First-principles data

[DFT-r2SCAN] La6PaO12 [R-3]: energy above the convex hull = 27 meV per atom, cohesion energy = 7.04 eV/atom, DOS(E_F) = 0.53 per eV per atom, band-structure Sommerfeld coefficient γ_band = 23.9 mJ/(mol K²), calculated density = 6.53 g/cc, spin-orbit-corrected formation energy per atom = -3.675 eV/atom
[PBEsol+DMFT] TiWTaC3 [#44]: Sommerfeld coefficient γ = 4.842 mJ/(mol K²)
[PBEsol+DMFT] NbPt2 [#139]: Sommerfeld coefficient γ = 3.825 mJ/(mol K²)
[DFT-r2SCAN] MgAu5 [#12]: energy above the convex hull = 21 meV per atom, cohesion energy = 3.39 eV/atom, DOS(E_F) = 0.28 per eV per atom, band-structure Sommerfeld coefficient γ_band = 3.90 mJ/(mol K²), calculated density = 16.03 g/cc, spin-orbit-corrected formation energy per atom = -0.262 eV/atom